We ran r2SCAN on orthorhombic Al₅Ni₂Sr (Immm, No. 71) and found that its bulk modulus is 84 GPa.
We ran r2SCAN on triclinic Cd₂AgBaF₈ (P1̄, No. 2) and found that its net magnetic moment is 0.00 μB/atom.
We ran r²SCAN+SOC on tetragonal ordered CdTe₀.₅S₀.₅ (I4̄2d, No. 122) and found that its undoped conductivity over relaxation time (600 K) is 7.1e-05 ×10¹⁸ per Ω m s and its undoped conductivity over relaxation time (900 K) is 0.0052 ×10¹⁸ per Ω m s.
When monoclinic C₁₃H₁₅NO₃ (Cc, No. 9) is calculated with r²SCAN+rVV10 shifted to the HSE06 gap, the refractive index at long wavelengths is 1.69, the electronic permittivity is 2.86, the refractive index at 589 nm is 1.72, the birefringence at long wavelengths is 0.291, the birefringence at 589 nm is 0.321 and the Abbe number is 31.